formula; symmetry; case; functional; remark; result
CsCrBr3; C2/c; -; r2SCAN+U+rVV10; -; magnetic moment 0.0 μ_B/atom
Y2ScZnN; P4/mmm; -; r²SCAN; -; "interband ε_2 at 0.5 eV 12; interband ε_2 at 0.75 eV 17; interband ε_2 at 1 eV 17; interband ε_2 at 1.25 eV 15; interband ε_2 at 1.5 eV 16; interband ε_2 at 2 eV 16"
La2InGa2; Cmmm; -; r²SCAN; -; "G-modulus 36.8 GPa; Young's modulus (Y) 90.2 GPa; Poisson's ratio σ 0.23; mass per unit volume 6.66 g/cm^3; bulk modulus under hydrostatic loading 53.5 GPa; universal elastic anisotropy index 0.63"
LaGaSi; Pmma; -; r²SCAN; -; "elastic constant C44 65.6 GPa; elastic constant C55 59.7 GPa; elastic constant C66 60.3 GPa"
clinohedrite (CaZnSiO4·H2O); -; -; r²SCAN; -; bulk modulus B_0 97 GPa
orthorhombic LiC(101)/cubic RbBr(100) stack; -; -; r2SCAN+rVV10 with HSE06 band edges; -; "valence band offset E_v(LiC) − E_v(RbBr) 0.303 eV; conduction band offset E_c(LiC) − E_c(RbBr) -0.414 eV"
Cd4Zn2STe5; P3m1; -; r²SCAN; without LO-TO splitting; top zone-centre optical mode 278 cm^-1
Ir3Al5; P2/m; -; r²SCAN; -; "EPC constant λ 0.317; mean free path of electrons at room temperature 9.090 nm"
Ti4ON; I41md; -; r²SCAN; -; "Ti 3d partial density of states at the Fermi level per eV per Ti atom 0.59; O 2p partial density of states at the Fermi level per eV per O atom 0.058; N 2p partial density of states at the Fermi level per eV per N atom 0.064"
Ba2Zr7O16; R-3; N dopant on an O site, site 18f at 0.01 0.29 0.14; HSE; -; "transition level ε(3+/2+) measured from the VBM 0.95 eV; transition level ε(3+/2+) measured down from the CBM 4.47 eV; transition level ε(2+/+) measured from the VBM 1.97 eV; transition level ε(2+/+) measured down from the CBM 3.45 eV; transition level ε(+/-) measured from the VBM 2.06 eV; transition level ε(+/-) measured down from the CBM 3.36 eV"
MgSiAsP; Cc; holes; HSE06 with spin–orbit coupling; -; "absolute Seebeck coefficient S(T = 300 K) at doping level N = 1e+18 cm⁻³ 393 μV K⁻¹; absolute Seebeck coefficient S(T = 300 K) at doping level N = 1e+19 cm⁻³ 214 μV K⁻¹; absolute Seebeck coefficient S(T = 300 K) at doping level N = 1e+20 cm⁻³ 125 μV K⁻¹; absolute Seebeck coefficient S(T = 300 K) at doping level N = 1e+21 cm⁻³ 86 μV K⁻¹"
K4Y3ScSe8; R-3m; -; r2SCAN+rVV10 shifted to the HSE06 gap; -; "index of refraction at 589 nm for light polarized perpendicular to the c-axis 2.52; index of refraction along c at a wavelength of 589 nm 2.33"